First-principles data

## Sr2OTe in Cmcm, #63
r²SCAN+D3(BJ)-ATM results
volume of the conventional unit cell: 449.8 Å³
number of atoms in the cell: 16

## Nb-Pd compound NbPd2 in I4/mmm, #139
SevenNet-l3i5 (machine-learned potential) results
volume of the conventional unit cell (Z = 2): 97.78 Å³
volume per atom: 16.30 Å³

## cesium silver copper chloride (CsAgCu2Cl4) in I222, #23
r²SCAN+rVV10 results
volume of the conventional unit cell (Z = 2): 439.0 Å³

## AgAuIn2S4 in I-4
WC results
volume of the conventional unit cell (Z = 2): 381.1 Å³

## MoO5P in Cc, #9
r²SCAN+U results
volume of the conventional unit cell: 346.9 Å³
number of formula units Z: 4
volume per atom: 12.39 Å³

## Th2GeH3 in P-3m1, #164
r2SCAN results
volume of the conventional unit cell (6 atoms): 96.30 Å³

## Mo3RhPt2 in P3m1
PBEsol results
volume of the conventional unit cell (Z = 1): 90.14 Å³
volume per atom: 15.02 Å³

## calcium ruthenium iron oxide (Ca3RuFe2O9) in P-3m1, #164
r²SCAN+rVV10 results
volume of the conventional unit cell: 164.4 Å³
number of atoms in the cell: 15